r²SCAN gives Sr2RhZrO6 in P-1 (remark: has imaginary modes; may be too low, without LO-TO splitting) a highest phonon frequency ω_max of 804 cm⁻¹.

r²SCAN predicts that In2AlF6 in #12 (remark: has imaginary modes; may be too low, without LO-TO splitting) has a highest phonon frequency ω_max of 629 cm⁻¹.

r²SCAN predicts that Ag2CdSiO4 in #82 (remark: has imaginary modes; may be too low, without LO-TO splitting) has a highest phonon frequency ω_max of 902 cm⁻¹.

r²SCAN predicts that Al4GeS7 in Pmn21 has a highest phonon frequency ω_max of 553 cm⁻¹, a frequency of the highest longitudinal optical (LO) mode at the Γ point of 553 cm⁻¹, a phonon band centre of 261 cm⁻¹, a Debye temperature ΘD based on the mean phonon frequency ⟨ω⟩ of 501 K, a widest gap in the phonon density of states of 16 cm⁻¹ and an E_ZPE of 48.6 meV atom⁻¹.

r²SCAN gives SrZn2Ti2O7 in #44 a highest phonon frequency ω_max of 836 cm⁻¹, a frequency of the highest longitudinal optical (LO) mode at the Γ point of 816 cm⁻¹, a phonon band centre of 346 cm⁻¹, a Debye temperature ΘD based on the mean phonon frequency ⟨ω⟩ of 663 K, a widest gap in the phonon density of states of 0 cm⁻¹ and an E_ZPE of 64.3 meV atom⁻¹.

r²SCAN predicts that BaLa2O4 in Cmcm has a highest phonon frequency ω_max of 525 cm⁻¹, a frequency of the highest longitudinal optical (LO) mode at the Γ point of 525 cm⁻¹, a phonon band centre of 222 cm⁻¹, a Debye temperature ΘD based on the mean phonon frequency ⟨ω⟩ of 426 K, a widest gap in the phonon density of states of 0 cm⁻¹ and an E_ZPE of 41.3 meV atom⁻¹.

r²SCAN gives Cu5Ge in #65 a highest phonon frequency ω_max of 243 cm⁻¹, a phonon band centre of 155 cm⁻¹, a Debye temperature ΘD based on the mean phonon frequency ⟨ω⟩ of 296 K, a widest gap in the phonon density of states of 0 cm⁻¹, an E_ZPE of 28.7 meV atom⁻¹ and a specific isochoric heat capacity cv at T = 298 K of 0.365 J/(g K).

r²SCAN+rVV10 gives CsBa2SnS4Cl in I4/mcm a highest phonon frequency ω_max of 407 cm⁻¹, a frequency of the highest longitudinal optical (LO) mode at the Γ point of 407 cm⁻¹, a phonon band centre of 147 cm⁻¹, a Debye temperature ΘD based on the mean phonon frequency ⟨ω⟩ of 283 K, a widest gap in the phonon density of states of 144 cm⁻¹ and an E_ZPE of 27.4 meV atom⁻¹.

r²SCAN+rVV10 predicts that W3MoSe8 in #187 has a highest phonon frequency ω_max of 355 cm⁻¹, a phonon band centre of 194 cm⁻¹, a Debye temperature ΘD based on the mean phonon frequency ⟨ω⟩ of 372 K, a widest gap in the phonon density of states of 0 cm⁻¹, an E_ZPE of 36.0 meV atom⁻¹ and a specific isochoric heat capacity cv at T = 298 K of 0.216 J/(g K).

r²SCAN gives Na2PtH4 in I4/mmm a highest phonon frequency ω_max of 2109 cm⁻¹, a phonon band centre of 696 cm⁻¹, a Debye temperature ΘD based on the mean phonon frequency ⟨ω⟩ of 1334 K, a widest gap in the phonon density of states of 775 cm⁻¹, an E_ZPE of 129.3 meV atom⁻¹ and a specific isochoric heat capacity cv at T = 298 K of 0.411 J/(g K).

r²SCAN predicts that Ta3Se4 in P63/m has a highest phonon frequency ω_max of 262 cm⁻¹, a phonon band centre of 161 cm⁻¹, a Debye temperature ΘD based on the mean phonon frequency ⟨ω⟩ of 308 K, a widest gap in the phonon density of states of 7 cm⁻¹, an E_ZPE of 29.9 meV atom⁻¹ and a specific isochoric heat capacity cv at T = 298 K of 0.192 J/(g K).

r²SCAN gives pyrochlore Lu2Sn2O7 a highest phonon frequency ω_max of 785 cm⁻¹, a phonon band centre of 343 cm⁻¹, a Debye temperature ΘD based on the mean phonon frequency ⟨ω⟩ of 658 K, a widest gap in the phonon density of states of 23 cm⁻¹, an E_ZPE of 63.8 meV atom⁻¹ and a specific isochoric heat capacity cv at T = 298 K of 0.304 J/(g K).

r²SCAN predicts that MgCdS2 in #141 has a highest phonon frequency ω_max of 359 cm⁻¹, a frequency of the highest longitudinal optical (LO) mode at the Γ point of 359 cm⁻¹, a phonon band centre of 180 cm⁻¹, a Debye temperature ΘD based on the mean phonon frequency ⟨ω⟩ of 345 K, a widest gap in the phonon density of states of 0 cm⁻¹ and an E_ZPE of 33.5 meV atom⁻¹.

r²SCAN gives Y2BiIrO8 in #65 a highest phonon frequency ω_max of 757 cm⁻¹, a phonon band centre of 334 cm⁻¹, a Debye temperature ΘD based on the mean phonon frequency ⟨ω⟩ of 642 K, a widest gap in the phonon density of states of 0 cm⁻¹, an E_ZPE of 62.2 meV atom⁻¹ and a specific isochoric heat capacity cv at T = 298 K of 0.333 J/(g K).

r²SCAN predicts that SrMgNiH4 in #198 has a highest phonon frequency ω_max of 1616 cm⁻¹, a phonon band centre of 624 cm⁻¹, a Debye temperature ΘD based on the mean phonon frequency ⟨ω⟩ of 1198 K, a widest gap in the phonon density of states of 675 cm⁻¹, an E_ZPE of 116.1 meV atom⁻¹ and a specific isochoric heat capacity cv at T = 298 K of 0.582 J/(g K).

r²SCAN+rVV10 predicts that Cs3SbS3 in #198 has a highest phonon frequency ω_max of 342 cm⁻¹, a frequency of the highest longitudinal optical (LO) mode at the Γ point of 342 cm⁻¹, a phonon band centre of 119 cm⁻¹, a Debye temperature ΘD based on the mean phonon frequency ⟨ω⟩ of 229 K, a widest gap in the phonon density of states of 94 cm⁻¹ and an E_ZPE of 22.2 meV atom⁻¹.

r²SCAN gives SrLaRhO4 in #107 (remark: has imaginary modes; may be too low, without LO-TO splitting) a highest phonon frequency ω_max of 767 cm⁻¹.

r²SCAN predicts that LiCuO in #139 has a highest phonon frequency ω_max of 676 cm⁻¹, a frequency of the highest longitudinal optical (LO) mode at the Γ point of 654 cm⁻¹, a phonon band centre of 344 cm⁻¹, a Debye temperature ΘD based on the mean phonon frequency ⟨ω⟩ of 660 K, a widest gap in the phonon density of states of 29 cm⁻¹ and an E_ZPE of 64.0 meV atom⁻¹.

r²SCAN+rVV10 gives Sc2GeBr2 in #166 (remark: may be too low, without LO-TO splitting) a highest phonon frequency ω_max of 307 cm⁻¹.

r²SCAN gives Ba5Ir2O10 in #20 (remark: may be too low, without LO-TO splitting) a highest phonon frequency ω_max of 712 cm⁻¹.

r²SCAN gives BaCu2O3 in #65 a highest phonon frequency ω_max of 660 cm⁻¹, a frequency of the highest longitudinal optical (LO) mode at the Γ point of 660 cm⁻¹, a phonon band centre of 272 cm⁻¹, a Debye temperature ΘD based on the mean phonon frequency ⟨ω⟩ of 521 K, a widest gap in the phonon density of states of 0 cm⁻¹ and an E_ZPE of 50.5 meV atom⁻¹.

r²SCAN gives TbPO4 in I41/amd a highest phonon frequency ω_max of 1183 cm⁻¹, a frequency of the highest longitudinal optical (LO) mode at the Γ point of 1183 cm⁻¹, a phonon band centre of 478 cm⁻¹, a Debye temperature ΘD based on the mean phonon frequency ⟨ω⟩ of 917 K, a widest gap in the phonon density of states of 301 cm⁻¹ and an E_ZPE of 88.9 meV atom⁻¹.

r²SCAN gives Li2BeSiS4 in I-4 a highest phonon frequency ω_max of 603 cm⁻¹, a frequency of the highest longitudinal optical (LO) mode at the Γ point of 603 cm⁻¹, a phonon band centre of 322 cm⁻¹, a Debye temperature ΘD based on the mean phonon frequency ⟨ω⟩ of 617 K, a widest gap in the phonon density of states of 62 cm⁻¹ and an E_ZPE of 59.8 meV atom⁻¹.

r²SCAN predicts that beta-SrHfS3 has a highest phonon frequency ω_max of 421 cm⁻¹, a phonon band centre of 180 cm⁻¹, a Debye temperature ΘD based on the mean phonon frequency ⟨ω⟩ of 345 K, a widest gap in the phonon density of states of 60 cm⁻¹, an E_ZPE of 33.5 meV atom⁻¹ and a specific isochoric heat capacity cv at T = 298 K of 0.319 J/(g K).